Simulation summary

* Gd3Ni6Al2 [Im-3m]: r2SCAN meta-GGA dNN(Ni–Al) 2.46 angstrom, dNN(Gd–Ni) 2.80 angstrom
* LiNbO3-type ZnTiO3, uniaxial ε_[1-100] = +1.6%, ε⊥ = 0: HSE06 hybrid DFT calculated direct gap Eg,dir 4.600 eV [expt.: unstrained ZnTiO3 (R-3): band gap = 3.1 eV]
* B1 Rb1 S3 [P21/c, no. 14], self-trapped hole (STH): r2SCAN meta-GGA trapping energy E_trap 0.26 eV, Et − Ev 0.89 eV, lattice deformation energy 0.63 eV, hopping energy barrier E_hop 0.08 eV
* Fe5 O8 [C2/m, no. 12]: r²SCAN+U mean net atomic charge of Fe from Bader analysis 1.92 e, mean net atomic charge of O from Bader analysis -1.20 e
* (102) ordered SnSe0.75S0.25 surface [Pm, no. 6], S-terminated, with Se beneath and, on the other side, Se-terminated, with Se and 2 Sn beneath: r²SCAN+rVV10 γ_avg 0.37 J/m², isotropic part of the mean tensile surface stress 0.1 N/m
* Ti4GaC3 [P63/mmc]: r2SCAN meta-GGA plasma frequency 3.1 eV, root mean square electron velocity on the Fermi surface 0.46 ×10⁶ m/s, sum of the spin-up and spin-down DOS at the Fermi energy 0.21 per eV per atom, EPC constant λ 0.20, transport electron-phonon coupling constant 0.22, median phonon energy weighted by α_tr²F(ω)/ω 27 meV
* Ga1 N2 Y1 [P3m1, no. 156]: DFT (PBEsol) ε(0) 13.2
* O25 P6 Sr10 [P3, no. 143]: r2SCAN meta-GGA ΔEf -3.14 eV per atom
* C1 Cr3 Ge1 [Cmcm, no. 63]: r²SCAN+DMFT at 600 K with a fixed double counting magnetic-ion contribution to the states at the poorer edge of the DMFT gap (0 if there is no gap or a wide band sets it) 0.00 %
* Co1 Ge2 Ir2 Pt1 Si6 [Pm, no. 6], ε_biax = -2% in the (001) plane: DFT (PBEsol) cell volume per atom 15.0 Å^3/atom
* HfTi2Co4As4 [Pm]: r2SCAN meta-GGA total DOS at the Fermi energy calculated with SOC 0.42 per eV per atom
* Nb2 Pd8 Pt1 [C2/m, no. 12]: r2SCAN meta-GGA ε″ (interband, 3 eV) 24, ε″ (interband, 5 eV) 6.4
* 2H-BaNiO3 [P63/mmc, no. 194]: HSE06+BSE lowest bright exciton energy 2.805 eV
* Ta2RhSe6 [C2/m]: r²SCAN+rVV10 ε″ (interband, 3 eV) 9.9, ε″ (interband, 5 eV) 9.8
* As1 Ga1 Y2 [Cmcm, no. 63]: r2SCAN meta-GGA magnitude of e²qQ/h at the As site 23.2 MHz, maximum arsenic nuclear quadrupole resonance (NQR) frequency 11.8 MHz
* Bi1 Cs1 Eu1 [P4/nmm, no. 129]: r²SCAN+rVV10 electric field gradient Vzz at Cs 0.34 ×10²¹ V/m², EFG asymmetry parameter η at the Cs site 0.00, magnitude of e²qQ/h at the Cs site 0.028 MHz, maximum cesium nuclear quadrupole resonance (NQR) frequency 0.006 MHz, electric field gradient Vzz at Eu 5.72 ×10²¹ V/m², EFG asymmetry parameter η at the Eu site 0.00
* Sr3Ir2Ga2 [Pbcm]: r2SCAN meta-GGA ΔEf -0.52 eV per atom
* Rh2 Sc1 Zr1 [Fm-3m, no. 225]: PET-OMat-S (machine-learned potential) compression modulus 149 GPa
* InGa6P7 [Imm2]: B1WC calculated band-gap energy 2.24 eV
* glassy Hf0.6Y0.4O1.8: r2SCAN meta-GGA (remark: a learned potential made the glass) low-frequency dielectric constant 20.498
* Ag7 F2 S2 [C2/m, no. 12]: r2SCAN meta-GGA ε″ (interband, 0.5 eV) 0.09, ε″ (interband, 0.75 eV) 0.32, ε″ (interband, 1 eV) 2.1, ε″ (interband, 1.25 eV) 3.6, ε″ (interband, 1.5 eV) 5.0, ε″ (interband, 2 eV) 3.2
* DyOs2Si2 [I4/mmm]: r2SCAN meta-GGA ε″ (interband, 0.5 eV) 47, ε″ (interband, 0.75 eV) 33, ε″ (interband, 1 eV) 23, ε″ (interband, 1.25 eV) 17, ε″ (interband, 1.5 eV) 12, ε″ (interband, 2 eV) 7.3
* Ag1 Ce1 Te3 Yb1 [Cmcm, no. 63]: r²SCAN+rVV10 ΔEf -1.30 eV per atom
* Ba1 O5 Ru1 Sr2 [Immm, no. 71]: r2SCAN meta-GGA maximum spin moment within an atomic sphere 1.09 μB
* chalcopyrite ZnSnN2 [I-42d]: HSE06 with spin-orbit coupling where it matters, over all directions CBM effective mass 0.12 m_e
* Pb(111) on TiO2-ended SrTiO3(001) (cubic perovskite structure): r²SCAN+rVV10 (remark: this method failed a lab check: a work of adhesion's change between two substrates) work of interfacial separation per unit area 0.58 J/m², effective work of adhesion min(W_sep, 2γ_metal) 0.58 J/m², θc 76 deg
* K1 Se6 U2 [Pnma, no. 62]: r²SCAN+rVV10 calculated band-gap energy 0.50 eV
* Li1 O5 S2 Ti2 Y2 [Immm, no. 71]: r2SCAN meta-GGA real permittivity ε′ at 633 nm 4.6, absorptive part ε2 of the complex permittivity for 633 nm light 0.13
* cubic AlSb(110)/chalcopyrite CuAlTe2(110), fit 2: r²SCAN+rVV10 with dielectric-dependent hybrid r²SCAN band edges (remark: this method missed its lab check) VBO (AlSb relative to CuAlTe2) 0.31 eV, CBO (AlSb relative to CuAlTe2) -0.25 eV
* Ag1 La2 O2 [I4/mmm, no. 139]: r2SCAN meta-GGA ε″ (interband, 3 eV) 4.6, ε″ (interband, 5 eV) 3.7
* B3 Ho1 Li6 O9 [P21/c, no. 14], point defect F_O, at (0.41, 0.55, 0.32) on a 4e lattice site: r²SCAN with HSE06 band edges luminescence band width at 300 K for capture of a hole by the defect with charge -1 1.02 eV
* O8 Pb1 Se2 U1 [Pmc21, no. 26], point defect H_i: r²SCAN with HSE06 band edges zero-phonon transition energy for hole capture by the q = 0 defect 1.89 eV, structural relaxation energy after a defect of charge 0 captures a hole 0.72 eV, mean phonon energy of the q → q + 1 hole-capture transition with q = 0 79 meV, classical barrier height Eb for nonradiative h⁺ capture at q = 0 0.48 eV, emission maximum assuming radiative hole capture by a center of charge 0 1.17 eV, luminescence band width at 300 K for capture of a hole by the defect with charge 0 0.59 eV